First-principles data

Calculations on monoclinic PbHClF2 in #11 with r²SCAN+rVV10 yield a unit cell volume (10 atoms) of 151.6 Å³.
Calculations on BaSrTi2O6 in Cm with WC yield a unit cell volume of 244.9 Å³, a number of atoms in the cell of 20 and a volume per atom of 12.24 Å³.
With vdW-DF2, we obtain for orthorhombic TiWO4 in #47 a cell volume V of 139.7 Å³, a number of atoms in the cell of 12 and a volume per atom of 11.64 Å³.
With DFT-r2SCAN, we obtain for cubic SnZr3 in #221 a conventional cell volume (Z = 1) of 89.20 Å³.
With SevenNet-l3i5 (machine-learned potential), we obtain for tetragonal Ag4YLa3O4 in #107 a volume of the unit cell (24 atoms) of 524.4 Å³.
Calculations on orthorhombic Zr2SnHfO6Te2 in #42 with SevenNet-0 (machine-learned potential) yield a volume of the unit cell of 984.1 Å³ and a number of atoms in the cell of 48.
Calculations on FeNbSb half-Heusler with DFT-PBE yield a unit cell volume of 211.4 Å³ and a number of formula units Z of 4.
With PET-OMat-S (machine-learned potential), we obtain for α-Ti3C2Si a unit-cell volume of 145.4 Å³ and a number of atoms in the cell of 12.
With DFT-r2SCAN, we obtain for tetragonal Ga3CuTi12 in #123 a cell volume of 256.5 Å³, a number of atoms in the cell of 16 and a volume per atom of 16.03 Å³.
With DFT-PBEsol, we obtain for tetragonal Au2Y3 in #127 a unit-cell volume of 243.7 Å³ and a number of formula units Z of 2.
With r²SCAN+D3(BJ)-ATM, we obtain for SrSO in Imm2 a conventional cell volume (Z = 2) of 124.8 Å³ and a volume per atom of 20.80 Å³.
With PET-MAD-S 1.6 (machine-learned potential), we obtain for zinc-blende ZnSe in F-43m a conventional cell volume (8 atoms) of 181.9 Å³.
With EAM (force field), we obtain for Fe4Pt3Cu2 in C2/m a unit-cell volume of 219.6 Å³, a number of atoms in the cell of 18 and a volume per atom of 12.20 Å³.
With PET-OMAD-S (machine-learned potential), we obtain for tetragonal Au3Ba2Se2Te2 in #139 a volume of the unit cell of 541.3 Å³ and a number of formula units Z of 2.
With HSE06+D3(BJ), we obtain for Nb2CP2 in C2/m a cell volume (Z = 2) of 131.5 Å³ and a volume per atom of 13.15 Å³.
Calculations on hexagonal Pt7Rh2B in #187 with DFT-r2SCAN yield a cell volume of 141.7 Å³ and a number of formula units Z of 1.